| compound | space group | theory | result |
|---|---|---|---|
| spinel ZnIn2O4 | Fd-3m | r2SCAN | hydrostatic pressure coefficient of the energy gap 29.5 meV/GPa; calculated bandgap volume deformation potential α_V -4.63 eV; calculated V(∂E_g^dir/∂V) -4.67 eV; bulk modulus under hydrostatic loading 157 GPa |
| TaLi2O3 | #12 | r2SCAN | hydrostatic pressure coefficient of the energy gap -25.3 meV/GPa; calculated bandgap volume deformation potential α_V 2.88 eV; bulk modulus under hydrostatic loading 114 GPa |
| C12H14FeN4O6 | #2 | r²SCAN+rVV10 | hydrostatic pressure coefficient of the energy gap -47.9 meV/GPa; calculated bandgap volume deformation potential α_V 0.67 eV; calculated V(∂E_g^dir/∂V) 0.65 eV; relative change in magnetic moment per unit volumetric strain, (dM/M)/(dV/V) -0.01; bulk modulus under hydrostatic loading 14.0 GPa |
| InCl | #63 | r²SCAN+rVV10 | hydrostatic pressure coefficient of the energy gap -285 meV/GPa; calculated bandgap volume deformation potential α_V 5.78 eV; calculated V(∂E_g^dir/∂V) 5.04 eV; bulk modulus under hydrostatic loading 20.3 GPa |
| KN5 | Pnma | r2SCAN | hydrostatic pressure coefficient of the energy gap -26.2 meV/GPa; calculated bandgap volume deformation potential α_V 0.46 eV; calculated V(∂E_g^dir/∂V) 0.40 eV; bulk modulus under hydrostatic loading 17.4 GPa |
| Sr2GaSbO6 | I4/m | r2SCAN | hydrostatic pressure coefficient of the energy gap 68.4 meV/GPa; calculated bandgap volume deformation potential α_V -11.6 eV; calculated V(∂E_g^dir/∂V) -11.6 eV; bulk modulus under hydrostatic loading 169 GPa |
| ZnBi2O4 | #12 | r²SCAN+rVV10 | hydrostatic pressure coefficient of the energy gap -23.2 meV/GPa; calculated bandgap volume deformation potential α_V 1.18 eV; calculated V(∂E_g^dir/∂V) 1.38 eV; bulk modulus under hydrostatic loading 50.7 GPa |
| PtCs2BrCl5 | #107 | r²SCAN+rVV10 | hydrostatic pressure coefficient of the energy gap -129 meV/GPa; calculated bandgap volume deformation potential α_V 2.05 eV; calculated V(∂E_g^dir/∂V) 2.05 eV; bulk modulus under hydrostatic loading 15.9 GPa |
| C14H16N2S | #2 | r²SCAN+rVV10 | hydrostatic pressure coefficient of the energy gap -182 meV/GPa; calculated bandgap volume deformation potential α_V 1.80 eV; calculated V(∂E_g^dir/∂V) 1.30 eV; bulk modulus under hydrostatic loading 9.9 GPa |
| C11H11BF2O3S | #2 | r²SCAN+rVV10 | hydrostatic pressure coefficient of the energy gap -28.2 meV/GPa; calculated bandgap volume deformation potential α_V 0.32 eV; calculated V(∂E_g^dir/∂V) 0.54 eV; bulk modulus under hydrostatic loading 11.3 GPa |
| TiMoP3O12 | #161 | r²SCAN+U | hydrostatic pressure coefficient of the energy gap 25.9 meV/GPa; calculated bandgap volume deformation potential α_V -1.55 eV; calculated V(∂E_g^dir/∂V) -1.55 eV; relative change in magnetic moment per unit volumetric strain, (dM/M)/(dV/V) 0.06; bulk modulus under hydrostatic loading 59.6 GPa |
| garnet-type Ga3Na3Te2O12 | - | r2SCAN | hydrostatic pressure coefficient of the energy gap 64.0 meV/GPa; calculated bandgap volume deformation potential α_V -7.34 eV; calculated V(∂E_g^dir/∂V) -7.34 eV; bulk modulus under hydrostatic loading 115 GPa |